Computed values

| formula | symmetry | system | functional | remark | RPBE activation energy for H2O* dissociation [eV] | DFT-RPBE transition state energy for dissociative chemisorption of H2O [eV] |
|---|---|---|---|---|---|---|
| (201)-oriented N4ScTi3 surface | Cmmm, #65 | - | RPBE | on (201), O next to Sc, H to N and Sc | 0.26 | -0.12 |
| HfZrC2 | R-3m | (10-14) surface | RPBE | on (10−14), O next to Hf, H to C and Hf | 0.34 | -0.026 |